| formula | space group | method | result |
|---|---|---|---|
| GaB3N2P2 | P3m1 | GFN1-xTB (tight binding) | unit cell volume (8 atoms) 109.7 Å³ |
| tetragonal zinc diazide | I-42d | r²SCAN | unit cell volume 516.0 Å³; number of atoms in the cell 28 |
| monoclinic BaIn3Bi2 | C2/m | GGA-PBEsol | unit cell volume (24 atoms) 752.0 Å³ |
| hexagonal Fe6SnGe | P-6m2 | r²SCAN | conventional cell volume 106.1 Å³; number of formula units Z 1 |
| cassiterite (tin(IV) oxide) | - | GGA-PBEsol | volume of the unit cell (Z = 2) 73.28 Å³ |
| monoclinic Ca4CoNi3Ga8 | Cm | r²SCAN | cell volume V 574.9 Å³; number of atoms in the cell 32; volume per atom 17.97 Å³ |
| monoclinic LaSiTe3 | P21/c | r²SCAN+rVV10 | cell volume 642.0 Å³; number of atoms in the cell 20; volume per atom 32.10 Å³ |
| TlHgF3 | Pnma | r²SCAN+rVV10 | unit-cell volume (Z = 4) 331.6 Å³ |
| Ga7N3As3P | R3m | MACE-MPA-0 (machine-learned potential) | unit cell volume (hexagonal axes) 753.8 Å³; number of formula units Z 3; volume per atom 17.95 Å³ |
| orthorhombic tricobalt phosphide | Pnma | r²SCAN | unit cell volume (Z = 4) 172.6 Å³; volume per atom 10.79 Å³ |
| rhombohedral Ga5P3Sb2 | R3m | HSE | cell volume V (hexagonal axes) 708.2 Å³; number of formula units Z 3 |
| rhombohedral Cu2Cd3P10 | R3m | GGA-PBE | unit cell volume (hexagonal axes) 897.2 Å³; number of formula units Z 3 |
| cubic dicobalt silicate | Fd-3m | r²SCAN+U | unit cell volume (56 atoms) 541.5 Å³ |
| orthorhombic Y3RuSb4 | Pmc21 | r²SCAN+rVV10 | unit cell volume (80 atoms) 2126 Å³; volume per atom 26.57 Å³ |
| tetragonal Ba4ZrTiSn2O12 | I4/mmm | GGA-PBE | cell volume 570.6 Å³; number of atoms in the cell 40; volume per atom 14.26 Å³ |
| hexagonal PtCuGa | P63/mmc | MACE-MPA-0 (machine-learned potential) | cell volume 84.13 Å³; number of formula units Z 2; volume per atom 14.02 Å³ |
| monoclinic Na4MgSi2Se6 | C2 | r²SCAN | unit cell volume (Z = 2) 612.6 Å³ |
| KAg2PS4 | I-42m | HSE | unit cell volume 371.2 Å³; number of atoms in the cell 16; volume per atom 23.20 Å³ |
| zircon-type scandium(III) phosphate | - | r²SCAN | conventional cell volume (Z = 4) 251.3 Å³; volume per atom 10.47 Å³ |
| cubic SrCa3O4 | Pm-3m | rigid-ion Morse (force field) | unit cell volume (8 atoms) 115.8 Å³; volume per atom 14.47 Å³ |
| monoclinic zirconium disulphide | P21/m | r²SCAN | unit cell volume (6 atoms) 123.2 Å³ |
| Ba2LaSbO6 | Fm-3m | r²SCAN | unit cell volume (Z = 4) 651.1 Å³ |
| cubic erbium monobismuthide | Fm-3m | r²SCAN+rVV10 | unit cell volume (Z = 4) 240.9 Å³ |
| orthorhombic Ba3AgCdS3F3 | Pmm2 | r²SCAN | unit cell volume (Z = 2) 500.1 Å³ |
| monoclinic Rb2AgO(NO3) | P21 | r²SCAN | cell volume V 300.3 Å³; number of formula units Z 2 |
| tetragonal CrTiO5 | P4/n | r²SCAN+rVV10 | conventional cell volume (Z = 2) 166.0 Å³ |
| Hf3TiRh4As4 | Pm | GGA-PBEsol | volume of the unit cell (12 atoms) 187.1 Å³ |
| monoclinic Ca3In2Ge4 | C2/m | SevenNet-0 (machine-learned potential) | volume of the conventional unit cell 448.2 Å³; number of formula units Z 2; volume per atom 24.90 Å³ |
| tetragonal Re2OsGeAs6 | I4/mmm | r²SCAN+rVV10 | unit cell volume 671.6 Å³; number of atoms in the cell 40; volume per atom 16.79 Å³ |
| monoclinic ScZr4Ru | C2/m | r²SCAN | cell volume V 254.2 Å³; number of formula units Z 2 |
| orthorhombic Zr2ZnIn | Pmmm | GGA-PBEsol | unit cell volume 78.15 Å³; number of formula units Z 1; volume per atom 19.54 Å³ |
| monoclinic NaMnF4 | P21/c | HSE | volume of the unit cell 157.8 Å³; number of formula units Z 2 |